Y₂MnFe₃Ge₄ (C222) | PBEsol | ΔHf: -0.5 eV/atom
C₁₅H₂₀BrNO₃ (P2₁) | r²SCAN + spin-orbit coupling | VB spin splitting: 0.00 meV | spin splitting of the conduction band: 0.00 meV